Compound  Symmetry  Functional  Remark  Result
chalcopyrite LiGaTe2  I-42d  r2SCAN+rVV10  -  magnetic moment per formula unit 0.00 μB
tetragonal Au$_{2}$CrAl  I4/mmm  r²SCAN  -  magnetic moment per formula unit 0.00 μB
CrP4  C2/c  PBE0  in its own antiferromagnetic order  net magnetic moment 0.00 μB/formula unit
InAlN2  P3m1  r2SCAN+rVV10  -  net magnetic moment per formula unit 0.00 μB
triclinic Bi$_{2}$MnFeO$_{6}$  P1  r2SCAN+U  -  total spin moment 0.00 μB/formula unit
tetragonal barium carbide  -  r²SCAN  -  net moment 0.00 μB/formula unit
trigonal Ni$_{2}$CoS$_{6}$  P-3  r²SCAN  -  total spin moment 0.00 μB per formula unit
WBSe3  R3m  HSE06+D3  -  net moment per formula unit 0.00 μB